Calculated properties

MgNb2Rh3 in P4/mmm; r2SCAN meta-GGA; modulus of rigidity (G): 62.2 GPa; elastic modulus (E): 167 GPa; lateral contraction ratio ν: 0.34; ρ_calc: 9.30 g/cm^3; modulus of hydrostatic compression: 174 GPa; universal anisotropy index (5G_V/G_R + K_V/K_R − 6): 0.40
Zr5Ga2Sb2 in Cmce; r2SCAN meta-GGA; modulus of rigidity (G): 39.7 GPa; elastic modulus (E): 106 GPa; lateral contraction ratio ν: 0.34; ρ_calc: 7.15 g/cm^3; modulus of hydrostatic compression: 110 GPa; universal anisotropy index (5G_V/G_R + K_V/K_R − 6): 4.9
Mg3Pt4Si2 in C2/m; r2SCAN meta-GGA; modulus of rigidity (G): 37.3 GPa; elastic modulus (E): 101 GPa; lateral contraction ratio ν: 0.35; ρ_calc: 10.4 g/cm^3; modulus of hydrostatic compression: 92.2 GPa; universal anisotropy index (5G_V/G_R + K_V/K_R − 6): 1.4
Mg6RhPt in I4/mmm; r2SCAN meta-GGA; modulus of rigidity (G): 34.0 GPa; elastic modulus (E): 85.5 GPa; lateral contraction ratio ν: 0.26; ρ_calc: 4.94 g/cm^3; modulus of hydrostatic compression: 53.5 GPa; universal anisotropy index (5G_V/G_R + K_V/K_R − 6): 3.0
Pd3AgZn in C2/m; r2SCAN meta-GGA; modulus of rigidity (G): 42.3 GPa; elastic modulus (E): 116 GPa; lateral contraction ratio ν: 0.37; ρ_calc: 10.9 g/cm^3; modulus of hydrostatic compression: 151 GPa; universal anisotropy index (5G_V/G_R + K_V/K_R − 6): 2.6
ThCr2Si2-type BaRh2As2; r2SCAN meta-GGA; modulus of rigidity (G): 41.4 GPa; elastic modulus (E): 106 GPa; lateral contraction ratio ν: 0.28; ρ_calc: 7.65 g/cm^3; modulus of hydrostatic compression: 81.2 GPa; universal anisotropy index (5G_V/G_R + K_V/K_R − 6): 0.61
Y4ZnN3 in P6_3/mmc; r2SCAN meta-GGA; modulus of rigidity (G): 65.9 GPa; elastic modulus (E): 165 GPa; lateral contraction ratio ν: 0.25; ρ_calc: 5.60 g/cm^3; modulus of hydrostatic compression: 109 GPa; universal anisotropy index (5G_V/G_R + K_V/K_R − 6): 0.27
ZrTiSnC in P-3m1; r2SCAN meta-GGA; modulus of rigidity (G): 92.0 GPa; elastic modulus (E): 226 GPa; lateral contraction ratio ν: 0.23; ρ_calc: 6.80 g/cm^3; modulus of hydrostatic compression: 139 GPa; universal anisotropy index (5G_V/G_R + K_V/K_R − 6): 0.05
SrRuAsF in P4/nmm; r2SCAN meta-GGA; modulus of rigidity (G): 44.9 GPa; elastic modulus (E): 114 GPa; lateral contraction ratio ν: 0.27; ρ_calc: 6.40 g/cm^3; modulus of hydrostatic compression: 80.7 GPa; universal anisotropy index (5G_V/G_R + K_V/K_R − 6): 0.48
Sc2MgAu4Zn in R-3m; r2SCAN meta-GGA; modulus of rigidity (G): 26.0 GPa; elastic modulus (E): 72.4 GPa; lateral contraction ratio ν: 0.39; ρ_calc: 11.3 g/cm^3; modulus of hydrostatic compression: 114 GPa; universal anisotropy index (5G_V/G_R + K_V/K_R − 6): 1.1
Ca2Zn5Si3 in P4mm; r2SCAN meta-GGA; modulus of rigidity (G): 50.9 GPa; elastic modulus (E): 125 GPa; lateral contraction ratio ν: 0.22; ρ_calc: 4.57 g/cm^3; modulus of hydrostatic compression: 75.4 GPa; universal anisotropy index (5G_V/G_R + K_V/K_R − 6): 0.15
Mg3Nb2O8 in Cmce; r2SCAN meta-GGA; modulus of rigidity (G): 60.5 GPa; elastic modulus (E): 154 GPa; lateral contraction ratio ν: 0.27; ρ_calc: 4.12 g/cm^3; modulus of hydrostatic compression: 110 GPa; universal anisotropy index (5G_V/G_R + K_V/K_R − 6): 0.24
Fe3Pd4Al8 in Pm-3m; r2SCAN meta-GGA; modulus of rigidity (G): 76 GPa; elastic modulus (E): 192 GPa
Ti2NbGa in Cmcm; r2SCAN meta-GGA; modulus of rigidity (G): 64 GPa; elastic modulus (E): 166 GPa
La3BeInS7 in P6_3; r2SCAN meta-GGA; modulus of rigidity (G): 30.3 GPa; elastic modulus (E): 76.7 GPa; lateral contraction ratio ν: 0.26; ρ_calc: 4.54 g/cm^3; modulus of hydrostatic compression: 54.0 GPa; universal anisotropy index (5G_V/G_R + K_V/K_R − 6): 0.13
Mg6PtAu2 in Immm; r2SCAN meta-GGA; modulus of rigidity (G): 16.1 GPa; elastic modulus (E): 44.4 GPa; lateral contraction ratio ν: 0.38; ρ_calc: 6.38 g/cm^3; modulus of hydrostatic compression: 63.9 GPa; universal anisotropy index (5G_V/G_R + K_V/K_R − 6): 0.21
C9H8MgN2O6 in Cc; r2SCAN+rVV10; modulus of rigidity (G): 9.9 GPa; elastic modulus (E): 25.8 GPa; lateral contraction ratio ν: 0.31; ρ_calc: 1.79 g/cm^3; modulus of hydrostatic compression: 14.8 GPa; universal anisotropy index (5G_V/G_R + K_V/K_R − 6): 3.8
In24GeBi22Te in Pmm2; r2SCAN+rVV10; modulus of rigidity (G): 17 GPa; elastic modulus (E): 44 GPa
SrLaZrTaO4N2 in P2_1; r2SCAN meta-GGA; modulus of rigidity (G): 96 GPa; elastic modulus (E): 244 GPa
Ca2Ru12P7 in P-6; r2SCAN meta-GGA; modulus of rigidity (G): 97.3 GPa; elastic modulus (E): 255 GPa; lateral contraction ratio ν: 0.31; ρ_calc: 8.40 g/cm^3; modulus of hydrostatic compression: 220 GPa; universal anisotropy index (5G_V/G_R + K_V/K_R − 6): 0.33
Pd6GaSn in P4/mmm; r2SCAN meta-GGA; modulus of rigidity (G): 45.3 GPa; elastic modulus (E): 125 GPa; lateral contraction ratio ν: 0.38; ρ_calc: 11.2 g/cm^3; modulus of hydrostatic compression: 171 GPa; universal anisotropy index (5G_V/G_R + K_V/K_R − 6): 1.7
Ag7AsS6 in P2_13; r2SCAN meta-GGA; modulus of rigidity (G): 14 GPa; elastic modulus (E): 39 GPa
TaCoB2 in Pnma; r2SCAN meta-GGA; modulus of rigidity (G): 194 GPa; elastic modulus (E): 483 GPa
Li6MoN4 in P4_2/nmc; r2SCAN meta-GGA; modulus of rigidity (G): 72.6 GPa; elastic modulus (E): 171 GPa; lateral contraction ratio ν: 0.18; ρ_calc: 3.00 g/cm^3; modulus of hydrostatic compression: 88.6 GPa; universal anisotropy index (5G_V/G_R + K_V/K_R − 6): 0.04
Ca2Ni5Zn5 in Pmmm; r2SCAN meta-GGA; modulus of rigidity (G): 56.1 GPa; elastic modulus (E): 143 GPa; lateral contraction ratio ν: 0.28; ρ_calc: 6.51 g/cm^3; modulus of hydrostatic compression: 105 GPa; universal anisotropy index (5G_V/G_R + K_V/K_R − 6): 0.12
TaNbReB4 in Imm2; r2SCAN meta-GGA; modulus of rigidity (G): 184 GPa; elastic modulus (E): 460 GPa
Ba3V4O13 in C2/c; r2SCAN meta-GGA; modulus of rigidity (G): 15.4 GPa; elastic modulus (E): 41.6 GPa; lateral contraction ratio ν: 0.35; ρ_calc: 4.05 g/cm^3; modulus of hydrostatic compression: 41.3 GPa; universal anisotropy index (5G_V/G_R + K_V/K_R − 6): 1.6
Rb6Sn2S7 in P212121; r2SCAN+rVV10; modulus of rigidity (G): 9.0 GPa; elastic modulus (E): 23.4 GPa; lateral contraction ratio ν: 0.30; ρ_calc: 3.30 g/cm^3; modulus of hydrostatic compression: 19.6 GPa; universal anisotropy index (5G_V/G_R + K_V/K_R − 6): 0.42 [experiment: Rb6Sn2S7 (orthorhombic): density = 3.18 g/cm³ (single crystal, X-ray density)]
Ba4ZrN4 in P-1; r2SCAN meta-GGA; modulus of rigidity (G): 20 GPa; elastic modulus (E): 54 GPa
LaPd2ZnAl in I-4m2; r2SCAN meta-GGA; modulus of rigidity (G): 15.3 GPa; elastic modulus (E): 43.6 GPa; lateral contraction ratio ν: 0.43; ρ_calc: 7.51 g/cm^3; modulus of hydrostatic compression: 98.5 GPa; universal anisotropy index (5G_V/G_R + K_V/K_R − 6): 3.5
MgPd7Sb2 in I4/mmm; r2SCAN meta-GGA; modulus of rigidity (G): 41.8 GPa; elastic modulus (E): 114 GPa; lateral contraction ratio ν: 0.36; ρ_calc: 9.56 g/cm^3; modulus of hydrostatic compression: 136 GPa; universal anisotropy index (5G_V/G_R + K_V/K_R − 6): 1.0
MgP2 in P4_32_12; r2SCAN meta-GGA; modulus of rigidity (G): 24.7 GPa; elastic modulus (E): 65.0 GPa; lateral contraction ratio ν: 0.31; ρ_calc: 2.07 g/cm^3; modulus of hydrostatic compression: 58.2 GPa; universal anisotropy index (5G_V/G_R + K_V/K_R − 6): 0.34